Computed values

Formula  Space group  System  expt.  Method  Result
orthorhombic InAlSb$_{2}$  Pna2$_{1}$  -  -  r2SCAN+rVV10  D$_{calc}$ 5.04 g/cc; formation energy ΔE$_{cp}$ relative to the most competing phases 7 meV atom⁻¹; energy of cohesion 3.21 eV per atom
trigonal Hf$_{2}$C  P$\bar{3}$m1  -  -  r2SCAN  D$_{calc}$ 12.41 g/cc; formation energy ΔE$_{cp}$ relative to the most competing phases 47 meV atom⁻¹; energy of cohesion 7.51 eV per atom; Fermi-level density of states 0.57 per eV per atom
Y3WN5  P3121  -  -  r2SCAN  D$_{calc}$ 6.69 g/cc; formation energy ΔE$_{cp}$ relative to the most competing phases 103 meV atom⁻¹; energy of cohesion 6.37 eV per atom
Au2Be  Pnnm  -  -  r2SCAN  D$_{calc}$ 14.74 g/cc; formation energy ΔE$_{cp}$ relative to the most competing phases 93 meV atom⁻¹; energy of cohesion 3.57 eV per atom; Fermi-level density of states 0.18 per eV per atom
rhombohedral ZnGaPS  R3m  -  -  r2SCAN+rVV10  D$_{calc}$ 4.16 g/cc; formation energy ΔE$_{cp}$ relative to the most competing phases 25 meV atom⁻¹; energy of cohesion 3.55 eV per atom
orthorhombic Cs$_{2}$PtAs$_{2}$  Cmcm  -  -  r2SCAN  D$_{calc}$ 5.89 g/cc; formation energy ΔE$_{cp}$ relative to the most competing phases -24 meV atom⁻¹; energy of cohesion 3.21 eV per atom
triclinic SnMo$_{2}$Se$_{5}$  P1  -  -  r2SCAN+rVV10  D$_{calc}$ 6.45 g/cc; formation energy ΔE$_{cp}$ relative to the most competing phases 20 meV atom⁻¹; energy of cohesion 4.29 eV per atom
orthorhombic Ba$_{2}$PdO$_{3}$  Immm  -  -  r2SCAN  D$_{calc}$ 6.78 g/cc; formation energy ΔE$_{cp}$ relative to the most competing phases -59 meV atom⁻¹; energy of cohesion 4.97 eV per atom
tetragonal Sc$_{5}$Bi$_{4}$Se  I4/mmm  -  -  r2SCAN  D$_{calc}$ 7.32 g/cc; formation energy ΔE$_{cp}$ relative to the most competing phases 43 meV atom⁻¹; energy of cohesion 4.18 eV per atom; Fermi-level density of states 0.29 per eV per atom
Cu3O2(BO3)  P21/c  -  -  r2SCAN+U  D$_{calc}$ 5.19 g/cc; formation energy ΔE$_{cp}$ relative to the most competing phases 46 meV atom⁻¹
orthorhombic Cu$_{2}$Se$_{3}$  Fdd2  -  -  r2SCAN  D$_{calc}$ 5.71 g/cc; formation energy ΔE$_{cp}$ relative to the most competing phases 99 meV atom⁻¹; energy of cohesion 3.14 eV per atom; Fermi-level density of states 0.35 per eV per atom
monoclinic NaLi$_{2}$Ni(CO$_{3}$)(PO$_{4}$)  P2$_{1}$  -  -  r2SCAN+U  D$_{calc}$ 3.09 g/cc; formation energy ΔE$_{cp}$ relative to the most competing phases 34 meV atom⁻¹
FeOF  Pnma  -  FeOF (rutile, P42/mnm): density 4.58 g/cm³ (X-ray density, X-ray cell)  r2SCAN+U  D$_{calc}$ 4.18 g/cc
hexagonal W$_{4}$IrC$_{3}$  P$\bar{6}$m2  -  -  r2SCAN  D$_{calc}$ 17.24 g/cc; formation energy ΔE$_{cp}$ relative to the most competing phases 37 meV atom⁻¹; energy of cohesion 7.90 eV per atom; Fermi-level density of states 0.20 per eV per atom
triclinic C$_{12}$H$_{12}$N$_{2}$S$_{2}$  P$\bar{1}$  P = 3 GPa  -  HSE06+D3  D$_{calc}$ 1.659 g/cc; mean nearest-neighbour (NN) spacing 1.186 angstrom; first-shell ⟨d⟩ at the S site 1.744 angstrom
hexagonal Ti$_{2}$SbTe  P$\bar{6}$m2  -  -  r2SCAN+rVV10  D$_{calc}$ 6.50 g/cc; formation energy ΔE$_{cp}$ relative to the most competing phases 60 meV atom⁻¹; energy of cohesion 4.44 eV per atom; Fermi-level density of states 0.52 per eV per atom